First-principles data

With r2SCAN meta-GGA, we obtain for MgCdS2 (P-4m2) an optical permittivity ε_opt of 4.53, a phonon contribution to the static permittivity of 3.00, a refractive index n of 2.13, a double refraction of 0.014, an optical reflectivity at photon energies below Eg of 0.130 and an electronic part of the polarisability (αel) of 12.4 Å³ per formula unit.
Calculations on Zr2CoIrSb2 (Pm) with r2SCAN meta-GGA yield an energy above hull (E_hull) of 19 meV per atom, a cohesive energy per atom of 5.64 eV atom⁻¹, a ρ of 9.40 g/cm³ and a formation energy E_f calculated with spin–orbit coupling (SOC) of -0.910 eV atom⁻¹.
With r2SCAN+D3(BJ), we obtain for In2GaAs3 (Cmc21) a cell volume per atom of 26.1 Å^3/atom.
With r2SCAN meta-GGA, we obtain for Tm6Co30P19 (P-6) a DOS(EF) of 0.33 per eV per atom.
Calculations on Sm2Mn3Sb4S12 (C2/m) with BLYP yield a ΔHf of -0.79 eV atom⁻¹.
With HSE06 hybrid DFT, we obtain for P2Se (P21/m) a theoretical Eg of 0.64 eV.
With a photovoltaic cell's simulation (drift-diffusion from r2SCAN and HSE06, with an input set by hand), we obtain for KSi3As3 (Pbam) (light: 520, lifetime: 1, gap: HSE06, bands: semilocal, electron mobility: 5100, hole mobility: 4300) (remark: with an input set by hand) a power conversion efficiency under 520 nm laser illumination of 48.4 %, a PV cell open circuit voltage under laser light (λ = 520 nm) of 1.36 V, a short-circuit current per unit incident power under 520 nm laser illumination of 415 mA/W and a PV cell fill factor under monochromatic laser light at 520 nm of 86 %.
With r2SCAN meta-GGA, we obtain for CoPt3 (Cmmm) a relative change in magnetic moment per unit volumetric strain, (dM/M)/(dV/V) of 0.40 and a bulk modulus B of 243 GPa.
Calculations on BaCuP (P63/mmc) with r2SCAN meta-GGA yield a reflectivity (450 nm) of 38 %, a reflectivity (550 nm) of 40 %, a reflectivity (633 nm) of 40 % and a reflectivity (650 nm) of 40 %.
With r2SCAN meta-GGA, we obtain for the (100) surface of Fe2Ge (Pbcm) a surface formation energy of 1.05 J/m2.
With HSE06 hybrid DFT, we obtain for BaAl2O4 (Ama2) ((001)-plane biaxial strain: -1%) a theoretical smallest valence-to-conduction band gap at the same k-point of 5.605 eV. In experiments on unstrained BaAl2O4 (P63), the band gap is 5.8 eV (approximate).
With HSE06 with spin–orbit coupling, we obtain for Ta2Rh2GaSb (I-42d) a relaxation-time-normalized electrical conductivity of the undoped crystal parallel to the a axis at 600 K of 3.2e-05 ×10¹⁸ per Ω m s, a relaxation-time-normalized electrical conductivity of the undoped crystal parallel to the a axis at 900 K of 0.0045 ×10¹⁸ per Ω m s, an intrinsic σ/τ along c at 600 K of 1.8e-05 ×10¹⁸ per Ω m s and an intrinsic σ/τ along c at 900 K of 0.0026 ×10¹⁸ per Ω m s.